| Compound | Space group | Theory | S_undoped(600 K) [μV/K] | S_undoped(900 K) [μV/K] |
|---|---|---|---|---|
| BiSiSe3 | R-3 | HSE06 + SOC | -198 | -87 |